Calculations on the (11-20) surface of SrSnTeO6 (space group P312) (10.7 Å film) with HSE06 yield an average distance from each atom to its closest neighbor of 1.963 angstrom, a film thickness (nucleus to nucleus) of 10.04 angstrom and a shortest interatomic distance of 1.798 angstrom. With HSE06, we obtain for ferroelectric LiNbO3 (space group R3c) (+6.75% shear strain between [0001] and [11-20]) an average distance from each atom to its closest neighbor of 1.887 angstrom, a minimum first-shell coordination distance d_min of Li of 1.987 angstrom and a longest Li bond length in the first coordination shell of 2.239 angstrom. Calculations on the (11-20) facet of Pb2SnS2Te (space group #164) (8.5 Å thick film) with r2SCAN yield an average distance from each atom to its closest neighbor of 2.741 angstrom, a film thickness (nucleus to nucleus) of 6.929 angstrom and a shortest interatomic distance of 2.607 angstrom. Calculations on BePbN2 (space group #122) (in the BeGeN2 lattice) with HSE06 yield an average distance from each atom to its closest neighbor of 1.731 angstrom and a mean bond length between the Pb site and its 4 nearest neighbours of 2.046 angstrom. Calculations on ScInAl2N4 (space group P3m1) (-3% uniaxial strain along [0001], other dimensions held) with PBEsol yield an average distance from each atom to its closest neighbor of 1.929 angstrom, a minimum first-shell coordination distance d_min of In of 2.064 angstrom and a longest In bond length in the first coordination shell of 2.171 angstrom.